compound	space group	functional	permittivity at 633 nm (ε1)	permittivity at 633 nm (ε2)
Y₆Ni₂Bi	Immm	r2SCAN	0.53	15